Simulation summary

Task: estimate the DFT-r2SCAN result for Pt₂NiAgCo₈ in P2/m, no. 10 (under uniaxial strain of +2% in the [010] direction).
Answer: DOS near E_F (about ±0.4 eV) 0.748 states/eV per atom, near-E_F spin polarization -65.49 %, largest local magnetic moment (spin contribution) 2.119 μ_B, E_strain 1.131 meV per atom and σ (uniaxial, tension positive) 1.383 GPa

Task: estimate the DFT-r2SCAN result for FeIr₃Ni₂ in Cmmm, no. 65.
Answer: calculated energy gap 0.00 eV

Task: estimate the GW (G0W0@r2SCAN) result for SrCuSF in P4/nmm, no. 129.
Answer: Z_VBM 0.73 and quasiparticle residue at the bottom of the conduction band 0.81

Q: What does DFT-r2SCAN give for CuTa₂O₆ in P1̄, no. 2 (temperature: 300 K)?
A: The κ_L along a is 12 W/mK, the lattice thermal conductivity κ_l in the b direction is 11 W/mK and the lattice thermal conductivity along [001] is 9.6 W/mK.

Task: estimate the HSE06+SOC result for the Zn₀.₈₇₅Cd₀.₁₂₅S₀.₁₂₅Se₀.₈₇₅/AlGaAs (Al content 56.25%) interface grown on GaAs(110).
Answer: valence-band edge of Zn₀.₈₇₅Cd₀.₁₂₅S₀.₁₂₅Se₀.₈₇₅ above that of Al₀.₅₆₂₅Ga₀.₄₃₇₅As -0.711 eV, calculated E_g(Zn₀.₈₇₅Cd₀.₁₂₅S₀.₁₂₅Se₀.₈₇₅) 2.223 eV and calculated E_g(Al₀.₅₆₂₅Ga₀.₄₃₇₅As) 1.943 eV

Q: What does DFT-r2SCAN give for AgZn₈ in I4/mmm, no. 139?
A: The electric field gradient (EFG) V_zz at silver nuclei is 0.55 ×10²¹ V/m² and the EFG asymmetry (Ag) is 0.00.

Q: What does DFT-r2SCAN give for Au₃GaAl in Pmmn, no. 59?
A: The ε_2 at 0.5 eV excluding the intraband (Drude) term is 66, the ε_2 at 0.75 eV excluding the intraband (Drude) term is 48, the ε_2 at 1 eV excluding the intraband (Drude) term is 38, the ε_2 at 1.25 eV excluding the intraband (Drude) term is 34, the ε_2 at 1.5 eV excluding the intraband (Drude) term is 33 and the ε_2 at 2 eV excluding the intraband (Drude) term is 24.

Task: estimate the HSE06+SOC result for hole transport in Ta₂NiS₅ in Cmcm, no. 63.
Answer: thermopower S with 1e+18 carriers/cm³ at 300 K 519 μV/K, thermopower S with 1e+19 carriers/cm³ at 300 K 323 μV/K and thermopower S with 1e+20 carriers/cm³ at 300 K 141 μV/K